Formula & Space group & System & Theory & Result \\
\hline
YCu3(OH)6Cl3 & No. 164 & temperature: 300 K & r2SCAN meta-GGA & force from third-order IFCs as % of that from second-order IFCs at classical thermal displacements 18; percentage of the inverse lifetime of heat-carrying phonons due to four-phonon collisions 19 \\
CoP2O6 & No. 15 & temperature: 300 K & r2SCAN+U & force from third-order IFCs as % of that from second-order IFCs at classical thermal displacements 13 \\
Ga7S10 & No. 155 & temperature: 300 K & r2SCAN meta-GGA & force from third-order IFCs as % of that from second-order IFCs at classical thermal displacements 17; percentage of the inverse lifetime of heat-carrying phonons due to four-phonon collisions 7; 100 × κC/(κP + κC) 3 \\
delafossite CoPtO2 & - & temperature: 600 K & r2SCAN+U & force from third-order IFCs as % of that from second-order IFCs at classical thermal displacements 16; percentage of the inverse lifetime of heat-carrying phonons due to four-phonon collisions 13; 100 × κC/(κP + κC) 0.00 \\